Calculated properties

Task: estimate the r2SCAN result for triclinic LAMOX (P1).
Answer: cell volume 371.3 Å³, number of atoms in the cell 26 and volume per atom 14.28 Å³

Q: What does r2SCAN give for orthorhombic Y<sub>3</sub>Os intermetallic (Pnma)?
A: The cell volume is 429.9 Å³ and the number of formula units Z is 4.

Task: estimate the r2SCAN result for LuNiAl2 (Cmcm).
Answer: cell volume 268.3 Å³ and number of atoms in the cell 16

Q: What does r2SCAN give for Ho2Tm2Co3 (R-3m)?
A: The unit cell volume (hexagonal axes) is 426.9 Å³ and the number of formula units Z is 3.